Computed values

Formula  Space group  Theory  Result
orthorhombic HgGeTe  Imm2  r²SCAN+rVV10  volume of the conventional unit cell 366.1 Å³; number of formula units Z 4
Gd2Cu2Cd  P4/mbm  r²SCAN  volume of the conventional unit cell 215.0 Å³; number of atoms in the cell 10
cubic RbAlO2  Fd-3m  r²SCAN  volume of the conventional unit cell 516.8 Å³; number of formula units Z 8
ZrPb2  Fddd  SevenNet-l3i5 (machine-learned potential)  unit-cell volume 1330 Å³; number of formula units Z 16